Simulation summary

When tetragonal Ga2AlPAs2 [No. 119] (at 2 gigapascals) is calculated with GGA-PBEsol, the softest optical mode frequency at q = 0 (negative if unstable) is 74.14 cm-1, the directionally averaged lattice thermal conductivity κL at 300 K is 36.38 W m-1 K-1, the lattice contribution to the thermal conductivity normal to the c axis at 300 K is 40.04 W m-1 K-1 and the mean phonon thermal conductivity κph at 300 K, excluding phonon-isotope scattering is 37.20 W m-1 K-1. We ran r²SCAN on Sr2Zn4Ga3Sn [P-4m2] (at 2 GPa) and found that its length of lattice vector a is 4.341 angstrom, its c lattice constant is 10.87 angstrom, its theoretical density is 6.201 g cm⁻³, its mean nearest-neighbour (NN) spacing is 2.703 angstrom, its distance from zinc to the closest atom in its first coordination shell is 2.476 angstrom and its longest Zn bond length in the first coordination shell is 2.696 angstrom. We ran r²SCAN on RbAgMg2F6 [P4/mmm] and found that its convex hull distance ΔE_hull is 11 meV/atom, its cohesive energy Ec is 4.38 eV per atom and its theoretical density is 4.67 g cm⁻³. When electrons as charge carriers in monoclinic AgIn(SeO4)2 [No. 12] is calculated with HSE06+SOC, the thermoelectric power at 900 K and a carrier density of 1e+18 cm⁻³ is -524 uV/K, the thermoelectric power at 900 K and a carrier density of 1e+19 cm⁻³ is -327 uV/K and the thermoelectric power at 900 K and a carrier density of 1e+20 cm⁻³ is -147 uV/K. When amorphous Zr54Hf38Ba8 oxynitride with 25% N is calculated with r²SCAN+rVV10 (remark: a learned potential made the glass), the mass per unit volume is 7.06 g cm⁻³. When tetragonal Sr2RhAu3Ga4 [No. 115] is calculated with r²SCAN, the NN Au–Ga separation is 2.55 angstrom, the NN Rh–Ga separation is 2.55 angstrom and the NN Sr–Au separation is 3.33 angstrom. We ran rVV10 on triclinic Ca2Br7Cl [No. 1] (remark: doubtful: it includes the strain energy of another functional's geometry) and found that its formation enthalpy is -1.53 eV per atom. When hole-type charge carriers in hexagonal HoCuPb [No. 186] is calculated with r²SCAN+SOC (remark: The undoped crystal's own electrons and holes change the coefficient by 10 μV/K or more up to 10²⁰ per cm³ at 300 K, up to 10²⁰ at 600 K and up to 10²¹ at 900 K, and the second set's often at heavier doping and lower temperature too. Those values, of which some even have their sign reversed, hang on the overlap, and on giving electrons and holes the same relaxation time. r2SCAN can close a real gap. In the DFT code and without spin-orbit coupling, HSE06 gives these bands no gap), the (S²σ/τ)_max at T = 300 K is 0.21 ×10¹⁰ W/(m K² s), the (S²σ/τ)_max at T = 600 K is 0.55 ×10¹⁰ W/(m K² s) and the (S²σ/τ)_max at T = 900 K is 0.67 ×10¹⁰ W/(m K² s). When monoclinic KNaCe2Br8 [No. 10] is calculated with r²SCAN+U, the Vzz(K) is 1.08 ×10²¹ V/m², the quadrupole asymmetry parameter for potassium is 0.57, the magnitude of the K quadrupole coupling constant is 1.58 MHz, the highest NQR transition frequency for K is 0.831 MHz, the Vzz(Na) is 0.75 ×10²¹ V/m² and the quadrupole asymmetry parameter for sodium is 0.26. We ran r²SCAN+rVV10 on SbS2 [C2/m] (remark: has imaginary modes) and found that its largest imaginary phonon frequency is -41 cm-1 and its ω_max is 479 cm-1. When Hg_Au in cubic Au3In4 [No. 220] (1 in every 12 substituted) is calculated with HSE (remark: doubtful: it includes the strain energy of another functional's geometry), the substitution energy E_sub is 0.47 eV. When La6AuAs5 [C2/m] is calculated with r²SCAN+rVV10, the rigidity modulus is 35.3 GPa, the elastic modulus (E) is 90.6 GPa, the Poisson's ratio ν is 0.28, the theoretical density is 6.61 g cm⁻³, the bulk modulus B is 69.5 GPa and the universal anisotropy index A^U is 1.2.